DFT results

Crystal; Symmetry; System; Method; Index of refraction at λ = 589 nm (if hν is below the direct bandgap); Birefringence at 589 nm (if below the direct band gap)
Ta4TiZrO8N4; P-1, triclinic; gap: own, wavelength: 589, thickness: 500; r2SCAN with independent particles and r2SCANh's gap, at 589 nm; 2.68; 0.140